Simulation summary

According to r²SCAN+rVV10, amorphous Ge34As30Te22Se14 (remark: a learned potential made the glass) has a vibrational entropy S_vib at 300 K of 4.92 k_B per atom and a ZPVE of 25.7 meV atom⁻¹. According to DFT-r2SCAN, CNPTi3 (P-3m1) has an E above hull of 65 meV atom⁻¹, a cohesive energy (E_coh) of 6.35 eV atom⁻¹, a total density of states (TDOS) at EF of 0.22 per eV per atom, a γ_band of 3.18 mJ/(mol K²) and a ρ_calc of 4.84 g cm⁻³. According to r²SCAN+rVV10, antifluorite Rb2O (Fm-3m) has an entropy of lattice vibrations at 50 K of 20.7 J/(mol K), an entropy of lattice vibrations at 100 K of 51.6 J/(mol K), an entropy of lattice vibrations at 200 K of 95.4 J/(mol K), an entropy of lattice vibrations at 298 K of 123.3 J/(mol K), an entropy of lattice vibrations at 600 K of 174.6 J/(mol K) and an entropy of lattice vibrations at 1000 K of 212.4 J/(mol K). At the DFT-r2SCAN level, MgNb2Ru3 (P4/mmm) shows an E above hull of 0.0 meV atom⁻¹, a cohesive energy (E_coh) of 5.94 eV atom⁻¹, a total density of states (TDOS) at EF of 0.26 per eV per atom, a γ_band of 3.72 mJ/(mol K²) and a ρ_calc of 9.08 g cm⁻³. At the r²SCAN+rVV10, harmonic, at constant volume level, ScZn3 (P63/mmc) shows a harmonic vibrational heat capacity at 298 K calculated with r2SCAN of 94.8 J/(mol K). At the r²SCAN+rVV10 level, amorphous Ti84Te16 oxide (remark: a learned potential made the glass) shows a vibrational entropy S_vib at 300 K of 2.16 k_B per atom and a ZPVE of 72.9 meV atom⁻¹. At the PBEsol+DMFT level, CuK2Na2PdS4 (Cm) shows a Sommerfeld coefficient γ of 7.45 mJ/(mol K²). At the DFT-r2SCAN level, Ni14PtZn (Amm2) shows an E above hull of 52 meV atom⁻¹, a cohesive energy (E_coh) of 4.54 eV atom⁻¹, a total density of states (TDOS) at EF of 1.06 per eV per atom, a γ_band of 40.0 mJ/(mol K²), a ρ_calc of 10.17 g cm⁻³ and a ΔHf (incl. SOC) of -0.026 eV atom⁻¹. According to DFT-r2SCAN, Cu2S2SiTe2Zn (C2) has a heat capacity at constant volume (50 K) of 63.2 J/(mol K), a heat capacity at constant volume (100 K) of 120.0 J/(mol K), a heat capacity at constant volume (200 K) of 167.2 J/(mol K), a heat capacity at constant volume (298 K) of 183.2 J/(mol K), a heat capacity at constant volume (600 K) of 195.2 J/(mol K) and a heat capacity at constant volume (1000 K) of 197.6 J/(mol K). According to DFT-r2SCAN, α-CuI2O6 has an entropy of lattice vibrations at 50 K of 22.5 J/(mol K), an entropy of lattice vibrations at 100 K of 67.5 J/(mol K), an entropy of lattice vibrations at 200 K of 149.4 J/(mol K), an entropy of lattice vibrations at 298 K of 213.3 J/(mol K), an entropy of lattice vibrations at 600 K of 349.2 J/(mol K) and an entropy of lattice vibrations at 1000 K of 458.1 J/(mol K). Measurements on CuI2O6 (phase not stated) find a standard entropy of 222 J/(mol K) (298.15 K). According to r²SCAN+U, InMgMnO4 (P4122) has an entropy of lattice vibrations at 50 K of 5.6 J/(mol K), an entropy of lattice vibrations at 100 K of 25.2 J/(mol K), an entropy of lattice vibrations at 200 K of 76.3 J/(mol K), an entropy of lattice vibrations at 298 K of 124.6 J/(mol K), an entropy of lattice vibrations at 600 K of 230.3 J/(mol K) and an entropy of lattice vibrations at 1000 K of 315.7 J/(mol K). At the r²SCAN+rVV10 level, amorphous Te30Ge27Se25Ag18 (remark: a learned potential made the glass) shows a vibrational entropy S_vib at 300 K of 5.46 k_B per atom and a ZPVE of 21.6 meV atom⁻¹.